First-principles data

According to GGA-PBE, PdO (palladium oxide) (space group Fm-3m) has a unit cell volume of 93.80 Å³ and a number of atoms in the cell of 8.
According to r2SCAN meta-GGA, pyrochlore calcium pyrotantalate has a unit cell volume of 1136 Å³ and a number of atoms in the cell of 88.
According to r²SCAN+D4, TeBr4 (tellurium tetrabromide) (space group I-43m) has a unit cell volume (40 atoms) of 1409 Å³.
According to GGA-PBEsol, Pb6 Se3 Te5 Zn2 (space group Amm2) has a unit cell volume of 943.1 Å³, a number of formula units Z of 2 and a volume per atom of 29.47 Å³.
At the r2SCAN meta-GGA level, Na3LiCuTeO6 (space group C2) shows a unit cell volume (24 atoms) of 262.6 Å³.
At the HSEsol level, InAl5Se8 (space group C2) shows a unit cell volume of 705.6 Å³, a number of formula units Z of 2 and a volume per atom of 25.20 Å³.
At the r²SCAN+rVV10 level, wurtzite magnesium telluride (space group P63mc) shows a unit cell volume (4 atoms) of 133.7 Å³.
At the GGA-PBEsol level, Hf1 O6 Pb2 Ti1 (space group P4/mmm) shows a unit cell volume of 130.0 Å³, a number of atoms in the cell of 10 and a volume per atom of 13.00 Å³.
At the HSE06 hybrid DFT level, Ag3 Al2 Sr1 (space group P6/mmm) shows a unit cell volume (6 atoms) of 126.1 Å³.
According to r²SCAN+U, Cu6 O8 Sn1 (space group Fm-3m) has a unit cell volume of 770.4 Å³, a number of atoms in the cell of 60 and a volume per atom of 12.84 Å³.
According to HSE06 hybrid DFT, Ag1 Ga1 Mg2 S2 Se2 (space group Fmm2) has a unit cell volume (Z = 4) of 762.4 Å³ and a volume per atom of 23.83 Å³.
According to SevenNet-l3i5 (machine-learned potential), Ir1 La1 Na1 O4 (space group I4mm) has a unit cell volume of 192.2 Å³ and a number of atoms in the cell of 14.
At the r2SCAN meta-GGA level, H6 Ti1 Zn1 (space group Fm-3m) shows a unit cell volume (32 atoms) of 357.8 Å³.
According to CHGNet 0.3.0 (machine-learned potential), Ag1 Ge2 Te3 (space group C2/c) has a unit cell volume (Z = 4) of 638.4 Å³.
According to r2SCAN meta-GGA, Fe1 Mn1 O4 Si1 (space group Pnma) has a unit cell volume (Z = 4) of 311.4 Å³.
According to r2SCAN meta-GGA, Al1 O5 Sr2 Y1 (space group Ima2) has a unit cell volume of 486.7 Å³ and a number of atoms in the cell of 36.